DFT results

| compound | symmetry | method | result |
|---|---|---|---|
| Sr3In2O6 | I4/mmm | DFT (r2SCAN) | dE_g/dP 17.8 meV/GPa; theoretical V(dE_g/dV) -1.93 eV; theoretical aV (lowest direct gap) -2.85 eV; bulk modulus B 109 GPa |
| Fd-3m MgAl2O4(100) on Pnnm FeSe2(101) | - | r²SCAN+rVV10 | minimum atom–atom distance between film and substrate 2.00 Å |